At the r2SCAN level, Ca3Au3Al (space group C2/m) shows a color coordinate L* of 82, an a* of 4, a b* value of 6 and a CIELAB chroma C* of 7.

At the r2SCAN level, Ba2Pt4Zn5 (space group Fmmm) shows a color coordinate L* of 79, an a* of -1, a b* value of 6 and a CIELAB chroma C* of 6.

According to r2SCAN, CoNiPd6 (space group P4/mmm) has a color coordinate L* of 86, an a* of 1, a b* value of 4 and a CIELAB chroma C* of 4.

At the r2SCAN+rVV10 level, AuLiCsSb (space group R3m, no. 160) shows a color coordinate L* of 66, an a* of -1, a b* value of -4 and a CIELAB chroma C* of 4.

According to r2SCAN, Sn2GeAsP2 (space group Fmm2, no. 42) has a color coordinate L* of 78, an a* of 0.00, a b* value of -8 and a CIELAB chroma C* of 8.

At the r2SCAN+U level, Cu3YO4 (space group Pm-3n, no. 223) shows a color coordinate L* of 45, an a* of -4, a b* value of -12 and a CIELAB chroma C* of 12.

According to r2SCAN, Sn2Ir3Ca (space group P6/mmm, no. 191) has a color coordinate L* of 81, an a* of 0.00, a b* value of 14 and a CIELAB chroma C* of 14.

According to r2SCAN, Ca3Ni2Sn7 (space group Cmmm) has a color coordinate L* of 76, an a* of 4, a b* value of -6 and a CIELAB chroma C* of 7.